Computed values

alpha-SrSiO3 (space group C2/c) was studied in G0W0 from r2SCAN, where its theoretical smallest vertical QP gap minus fundamental QP gap (G₀W₀ without e–h interaction) equals 0.06 eV. La3InO6 (space group Cmc21) was studied in G0W0 from r2SCAN, where its theoretical smallest vertical QP gap minus fundamental QP gap (G₀W₀ without e–h interaction) equals 0.10 eV. Ca2NbO6Sc (space group P21/c, monoclinic) was studied in G0W0 from r2SCAN, where its theoretical smallest vertical QP gap minus fundamental QP gap (G₀W₀ without e–h interaction) equals 0.00 eV.